Formula, Space group, Method, Remark, Result
monoclinic Gd2O3, C2/m, r²SCAN+rVV10, -, unit cell volume 429.3 Å³; number of atoms in the cell 30
CuSc2O, R3m, hybrid DFT (HSE06), -, cell volume (hexagonal axes) 177.0 Å³; number of atoms in the cell 12; volume per atom 14.75 Å³
Cs2NaInP2, Ibam, HSEsol, -, unit cell volume (24 atoms) 727.9 Å³; volume per atom 30.33 Å³
LaCr2B6, "Immm, No. 71", DFT (PBEsol), -, volume of the conventional unit cell (Z = 2) 168.6 Å³
Hf4CF3, "Pm-3m, No. 221", SevenNet-l3i5 (machine-learned potential), -, unit cell volume (Z = 1) 103.8 Å³
stishovite (silicon(IV) oxide), "P42/mnm, No. 136", PBE+D3(BJ), -, unit-cell volume 47.37 Å³; number of atoms in the cell 6; volume per atom 7.896 Å³
Ni4AgCuSn2, "R-3m, No. 166", DFT (PBE), -, "conventional cell volume (hexagonal axes, 24 atoms) 344.2 Å³; volume per atom 14.34 Å³"
V4Mo5, "C2/m, No. 12", DFT (r2SCAN), -, unit-cell volume (18 atoms) 260.8 Å³
InGaAs2, Pmm2, DFT (r2SCAN), -, conventional cell volume (4 atoms) 84.18 Å³
AgRuS3, "Pca21, No. 29", r²SCAN+rVV10, -, unit-cell volume 647.6 Å³; number of formula units Z 8; volume per atom 16.19 Å³
InGaSbAs, "P3m1, No. 156", SevenNet-0 (machine-learned potential), -, cell volume V 119.3 Å³; number of formula units Z 1
CoRuO3, "P-1, No. 2", r²SCAN+U, -, conventional cell volume (10 atoms) 104.2 Å³
brownmillerite-type C2A, -, DFT (r2SCAN), -, volume of the conventional unit cell 406.1 Å³; number of formula units Z 4
ordered In0.5Al0.5S, "C2/m, No. 12", DFT (PBEsol), -, volume of the unit cell 394.4 Å³; number of atoms in the cell 16
Tl3CuNb2Se12, "P21/c, No. 14", AM05, it relaxed far from the starting structure, cell volume V 1981 Å³; number of atoms in the cell 72
CsMnHfF7, "Amm2, No. 38", r²SCAN+U, -, unit cell volume (Z = 2) 316.4 Å³
Co3CuAl2, P4mm, DFT (PBEsol), -, unit-cell volume 68.20 Å³; number of atoms in the cell 6
Ba3LaSb3, "R3c, No. 161", r²SCAN+rVV10, -, unit cell volume (hexagonal axes) 1620 Å³; number of formula units Z 6
Hg4MgSe4Te, "Imm2, No. 44", hybrid DFT (HSE06), -, cell volume V 602.2 Å³; number of atoms in the cell 20
ordered Si0.875Ge0.125, "P-43m, No. 215", AM05, -, unit cell volume 163.4 Å³; number of atoms in the cell 8
SnSi2, "Fm-3m, No. 225", DFT (PBEsol), -, unit cell volume (Z = 4) 269.8 Å³
Mn2AlSb, "P21, No. 4", SevenNet-0 (machine-learned potential), -, volume of the conventional unit cell 120.0 Å³; number of atoms in the cell 8
LiN3 (lithium azide), "C2/m, No. 12", PET-OMAD-S (machine-learned potential), -, unit cell volume 84.63 Å³; number of atoms in the cell 8
PbCO3, Pnma, PET-OMAD-S (machine-learned potential), -, unit cell volume (Z = 4) 293.8 Å³; volume per atom 14.69 Å³